Simulation summary

When alpha-boron oxide in No. 152 (wavelength: 248, thickness: 2000, diameter: 50, bias: 3, gap: HSE06, bands: semilocal, hole mobility: 0.31) is calculated with a photodiode's simulation (drift-diffusion from r2SCAN and HSE06, with an input set by hand) (remark: with an input set by hand), the quantum efficiency η at λ = 248 nm is 0.00 % and the bandwidth-efficiency product is 0.00 GHz.